DFT results

Compound  Symmetry  Method  Total magnetic moment per atom [Bohr magnetons per atom]
K2AgSbS3  Cm  HSE06  0.00
Cl6 K2 Mn1 V1  Pmc2₁, No. 26  r2SCAN+U+rVV10  0.00